{"compound": "VMn₃Co₄ intermetallic", "space_group": "I4/mmm", "method": "r2SCAN", "N(E_F) [per eV per atom]": 0.20}
{"compound": "lanthanum indium silicide La₅In₂Si₂", "space_group": "Cmce", "method": "r2SCAN", "N(E_F) [per eV per atom]": 0.89}
{"compound": "Sc₂Rh₄ZnAl intermetallic", "space_group": "P4/mmm", "method": "r2SCAN", "N(E_F) [per eV per atom]": 0.32}
{"compound": "Sc3ZrB8", "space_group": "P6/mmm", "method": "r2SCAN", "N(E_F) [per eV per atom]": 0.24}
{"compound": "Y₂Au₂Bi intermetallic", "space_group": "P4/mbm", "method": "r2SCAN+rVV10", "N(E_F) [per eV per atom]": 0.44}
{"compound": "ScPd₄Cu intermetallic", "space_group": "Cmmm", "method": "r2SCAN", "N(E_F) [per eV per atom]": 0.31}
{"compound": "YbCoIn5", "space_group": "P4/mmm", "method": "r2SCAN", "N(E_F) [per eV per atom]": 0.35}
{"compound": "barium tantalum oxide BaTa₄O₆", "space_group": "P4/mmm", "method": "r2SCAN", "N(E_F) [per eV per atom]": 0.17}
{"compound": "CeRh2", "space_group": "Fd-3m", "method": "r2SCAN", "N(E_F) [per eV per atom]": 1.24}
{"compound": "Zr4AuC2As", "space_group": "P-6m2", "method": "r2SCAN", "N(E_F) [per eV per atom]": 0.46}
{"compound": "LaYPtGa intermetallic", "space_group": "Amm2", "method": "r2SCAN", "N(E_F) [per eV per atom]": 0.63}
{"compound": "SrIrIn intermetallic", "space_group": "Pnma", "method": "r2SCAN", "N(E_F) [per eV per atom]": 0.42}
{"compound": "Zr₂Ti₅Co₂Pd intermetallic", "space_group": "P4/mbm", "method": "r2SCAN", "N(E_F) [per eV per atom]": 1.06}
{"compound": "Sr3Ir2Ga9", "space_group": "Immm", "method": "r2SCAN", "N(E_F) [per eV per atom]": 0.30}
{"compound": "barium calcium arsenide Ba₃Ca₂As₄", "space_group": "C2/m", "method": "r2SCAN+rVV10", "N(E_F) [per eV per atom]": 0.029}
{"compound": "Ti₂Ta₂Zn intermetallic", "space_group": "Fmmm", "method": "r2SCAN", "N(E_F) [per eV per atom]": 0.92}